Computed values

crystal & space group & functional & remark & result \\
\hline
monoclinic Co$_2$KSe$_3$ & P2$_1$/m, No. 11 & DFT-r2SCAN & - & magnetic moment 0.00 μB per formula unit \\
Sb2Sr2CaFe2O8 & I4/mmm & optB86b-vdW+U & another spin order may be lower & total spin moment 7.73 μB per formula unit \\
Rb2SrO2 & R-3m & DFT-HSE06 & - & total spin moment per formula unit 0.00 μB \\
HfPtCu & Cmcm & DFT-r2SCAN & - & net moment 0.00 μB per formula unit \\
MgRhGa2 & Fm-3m & DFT-PBE & - & total magnetic moment 0.00 μB/formula unit \\
orthorhombic Sn$_2$Cu$_3$Co$_3$ & Pmmm, No. 47 & DFT-PBEsol & another spin order may be lower & net moment 1.10 μB per formula unit \\
monoclinic NiLa$_4$Sb$_5$ & P2$_1$/c, No. 14 & r2SCAN+rVV10 & - & net magnetic moment 0.00 μB/formula unit \\
MnPtSe4 & C2/m & HSE03 & other calculations of this phase find no net moment & magnetic moment per formula unit 3.12 μB \\
LiPd2Al & Fm-3m & DFT-r2SCAN & - & total spin moment 0.00 μB/formula unit \\
monoclinic GaInCr$_2$O$_6$ & Pm, No. 6 & N12-SX & another spin order may be lower & net magnetic moment 6.0 μB/formula unit \\
K2NiI6 & P4/mnc & r2SCAN+rVV10 & - & total magnetic moment 0.00 μB/formula unit \\
orthorhombic AuLaSrSi$_3$ & Fmmm, No. 69 & DFT-r2SCAN & - & magnetic moment per formula unit 0.00 μB \\
Sr4Bi3Te & Pm-3m & DFT-r2SCAN & - & magnetic moment 0.00 μB/formula unit \\
RbTlO2 & R-3m & DFT-r2SCAN & - & total magnetic moment per formula unit 0.00 μB \\
cubic rubidium hexafluorozirconate (Rb$_2$ZrF$_6$) & Fm$\bar{3}$m, No. 225 & r2SCAN0 & - & magnetic moment 0.00 μB/formula unit \\
orthorhombic Ni$_9$TaSb$_2$ & Pmmn, No. 59 & DFT-r2SCAN & - & net magnetic moment 0.00 μB per formula unit \\
orthorhombic PbCaSr$_2$O$_4$ & Fmm2, No. 42 & DFT-r2SCAN & - & magnetic moment per formula unit 0.00 μB \\
monoclinic PtSr$_2$Ge & P2$_1$/m, No. 11 & r2SCAN+rVV10 & - & total spin moment 0.00 μB/formula unit \\
tetragonal VHfN$_2$ & P4/mmm, No. 123 & DFT-r2SCAN & doubtful; another spin order may be lower & magnetic moment per formula unit 2.14 μB \\
monoclinic Mn$_2$CrCl$_6$ & C2/m, No. 12 & OFR2 & other calculations of this phase find no net moment & magnetic moment 14.00 μB per formula unit \\
rhombohedral bismuth ferrite (BiFeO$_3$) & R3c, No. 161 & rSCAN & not the ground state & magnetic moment 4.64 μB/formula unit \\
tetragonal BiYLa & I4/mmm, No. 139 & DFT-r2SCAN & - & total spin moment per formula unit 1.76 μB \\
rhombohedral Ru$_2$CrSi & R$\bar{3}$m, No. 166 & WC & - & net magnetic moment per formula unit 0.00 μB \\
K3LiMn2F8 & P-3m1 & DFT-r2SCAN & another spin order may be lower & net magnetic moment 10.00 μB/formula unit \\